{"compound": "LiBeB5As", "space_group": "#64", "method": "r2SCAN+rVV10", "volume of the conventional unit cell (Z = 8) [Å³]": 597.1}
{"compound": "RuSn2", "space_group": "P42/mnm", "method": "DFT (PBE)", "volume of the unit cell (6 atoms) [Å³]": 149.2}
{"compound": "Ti6BSb2", "space_group": "#189", "method": "DFT (r2SCAN)", "cell volume V (Z = 1) [Å³]": 149.9}
{"compound": "MgCu2F12", "space_group": "#115", "method": "rev-vdW-DF2", "unit cell volume (Z = 1) [Å³]": 197.4, "volume per atom [Å³]": 13.16}
{"compound": "SnGeSSe", "space_group": "#6", "method": "rev-vdW-DF2", "unit cell volume [Å³]": 192.5, "number of formula units Z": 2}
{"compound": "MoVSi", "space_group": "P4/nmm", "method": "OFR2", "volume of the conventional unit cell (Z = 2) [Å³]": 82.08}
{"compound": "CaLaNiCu", "space_group": "Amm2", "method": "DFT (PBEsol)", "unit-cell volume (Z = 2) [Å³]": 177.9}
{"compound": "Hg5S3SeTe", "space_group": "#160", "method": "Stillinger-Weber (force field)", "unit cell volume (hexagonal axes, 30 atoms) [Å³]": 815.1}
{"compound": "RbCdInIBr5", "space_group": "#1", "method": "MACE-MPA-0+D3(BJ) (machine-learned potential)", "unit cell volume (9 atoms) [Å³]": 331.8}
{"compound": "Mo2CuRh", "space_group": "#139", "method": "DFT (PBEsol)", "volume of the conventional unit cell (Z = 2) [Å³]": 110.7}
{"compound": "double perovskite LiBa2ReO6", "space_group": "Fm-3m", "method": "DFT (r2SCAN)", "unit cell volume [Å³]": 536.0, "number of formula units Z": 4, "volume per atom [Å³]": 13.40}
{"compound": "Ta2W3Mo4", "space_group": "#164", "method": "DFT (PBEsol)", "unit-cell volume (Z = 1) [Å³]": 142.9}
{"compound": "IrPd3In4", "space_group": "#123", "method": "r2SCAN+SOC", "unit cell volume [Å³]": 137.9, "number of formula units Z": 1}
{"compound": "LaThBeSi3", "space_group": "#44", "method": "r2SCAN+rVV10", "unit-cell volume [Å³]": 241.6, "number of formula units Z": 2}
{"compound": "rhombohedral YOF", "space_group": "#166", "method": "DFT (r2SCAN)", "cell volume V (hexagonal axes, Z = 6) [Å³]": 236.2}
{"compound": "RuCo2NiGe2", "space_group": "#156", "method": "DFT (r2SCAN)", "remark": "doubtful", "cell volume V [Å³]": 72.82, "number of atoms in the cell": 6}
{"compound": "NaSi2O4(OH)", "space_group": "#4", "method": "r2SCAN+rVV10", "unit cell volume [Å³]": 220.5, "number of atoms in the cell": 18}
{"compound": "ZnBe2S3", "space_group": "#43", "method": "r2SCAN+rVV10", "cell volume (Z = 16) [Å³]": 1524}
{"compound": "MoSn3S6Se2", "space_group": "#12", "method": "PET-MAD-S 1.6 (machine-learned potential)", "unit cell volume (Z = 2) [Å³]": 585.6, "volume per atom [Å³]": 24.40}
{"compound": "HfNi2Cu3", "space_group": "#65", "method": "hybrid DFT (HSE06)", "cell volume V (Z = 2) [Å³]": 158.5}
{"compound": "H2Zn4AsPO10", "space_group": "P1", "method": "MACE-MPA-0 (machine-learned potential)", "conventional cell volume [Å³]": 213.4, "number of formula units Z": 1, "volume per atom [Å³]": 11.85}
{"compound": "Ba2RhAuAs2", "space_group": "#187", "method": "r2SCAN+rVV10", "unit-cell volume [Å³]": 156.3, "number of formula units Z": 1}
{"compound": "Nb2Ni3Al", "space_group": "R-3m", "method": "DFT (r2SCAN)", "volume of the unit cell (hexagonal axes, Z = 3) [Å³]": 240.5}
{"compound": "SrGe2BrCl5", "space_group": "Cm", "method": "SCAN+rVV10", "volume of the conventional unit cell (Z = 2) [Å³]": 488.9, "volume per atom [Å³]": 27.16}